Calculated properties

With HSE06, we obtain for the scandium–gallium complex (Sc_Si–Ga_Si) in 4H-SiC (remark: shallow levels aren't counted) a maximum stable charge of 0 e and a minimum stable charge of -2 e.